DFT results

Formula & Symmetry & System & Theory & Remark & Result \\
\hline
Tl2WCl8 & C2/m & - & hybrid DFT (HSE06) & - & calculated minimum direct energy gap 0.42 eV; calculated energy gap including spin-orbit interaction 0.33 eV; calculated minimum direct band gap with spin-orbit coupling 0.35 eV \\
monoclinic zirconia & - & Ta dopant on a Zr site paired with a Mg dopant on a Zr site & hybrid DFT (HSE06) & the host may rearrange around Mg_Zr–Ta_Zr(+1) & (+/-) CTL above the VBM 1.17 eV; (+/-) CTL below the CBM 4.04 eV \\
TlAgCaF6 & #102 & - & DFT (r2SCAN) & - & principal component of the electric field gradient at the thallium site 9.61 ×10²¹ V/m²; electric field gradient asymmetry η at the thallium nucleus 0.47; principal component of the electric field gradient at the silver site 3.74 ×10²¹ V/m²; electric field gradient asymmetry η at the silver nucleus 0.57; principal component of the electric field gradient at the calcium site 1.93 ×10²¹ V/m²; electric field gradient asymmetry η at the calcium nucleus 0.23 \\
MgAl2TeO6 & #15 & - & DFT (r2SCAN) & - & strongest IR peak position 401 cm⁻¹; IR intensity of the most intense mode 1146 km/mol; infrared intensity sum 8109 km/mol; wavenumber of the highest-lying longitudinal polar phonon 964 cm⁻¹ \\
BaSr2MoSe6 & #1 & - & DFT (r2SCAN) & - & heat of formation -1.6 eV atom⁻¹ \\
Mn2Pd6B & P4/mmm & - & DFT (r2SCAN) & - & volume dependence of the magnetic moment, ∂ln m/∂ln V 0.14; bulk modulus B 159 GPa \\
C15H12BrFN2O4 & #1 & - & r2SCAN with spin–orbit coupling & - & spin-splitting energy ΔE (VB) 2 meV; conduction band spin-splitting energy 0.00 meV \\
BaPtSnSi2 & #107 & - & DFT (r2SCAN) & - & interband ε2 at 0.5 eV 45; interband ε2 at 0.75 eV 28; interband ε2 at 1 eV 26; interband ε2 at 1.25 eV 25; interband ε2 at 1.5 eV 15; interband ε2 at 2 eV 16 \\